formula; symmetry; case; functional; result; observed
AgInTe2; I-42d; -2.4% biaxial strain in the (100) plane, other dimensions held; evGW0@r2SCAN; theoretical minimum direct band gap 1.026 eV; unstrained AgInTe2 (I-42d): smallest direct gap = 1.12 eV (300 K, absorption)
Bi1 Cs1 S2; #160; -; MN12-SX; theoretical minimum direct band gap 2.343 eV; Bi1 Cs1 S2 (β, CsSbS2 type, P21/c): band gap = 1.43 eV
ZnTiF6; Fm-3m; -3% biaxial strain in the (001) plane; DFT-HSE06; theoretical minimum direct band gap 6.466 eV; -
Ge1 O3 Zn1; #38; uniaxially strained by +2.4% along [010]; DFT-r2SCAN; theoretical minimum direct band gap 2.043 eV; -
Cs1 P1 S2; #166; -; DD-RSH-CAM; theoretical minimum direct band gap 2.099 eV; -
ordered Hg0.5Zn0.5S; #33; -; HSE12s; theoretical minimum direct band gap 1.835 eV; -
PbGe2SeTe2; P3m1; -; SCAN; theoretical minimum direct band gap 0.776 eV; -
wurtz-stannite Ag2HgGeS4; Pmn21; -; HSE12s; "theoretical minimum direct band gap 1.479 eV; median ħω of optical transitions 6.227 eV"; -
α-Bi2Te3; -; -; HISS; "theoretical minimum direct band gap 0.939 eV; directionally averaged hole effective mass (harmonic mean) 0.153 m_0"; smallest direct gap = 0.18 eV, hole mass = 0.2 m_e (300 K)
α-Sb2Te3; -; -; M06-SX; theoretical minimum direct band gap 0.534 eV; -
PN2F5; P1; -; DD-RSH-CAM; theoretical minimum direct band gap 15.64 eV; -
Ba1 Mg1 O1 Po1; #186; ε_biax = +2% in the (0001) plane; HISS+SOC; "theoretical minimum direct band gap 2.147 eV; strain-induced change in total energy 5.995 meV per atom; average in-plane normal stress (+ tensile, − compressive) 1.650 GPa"; -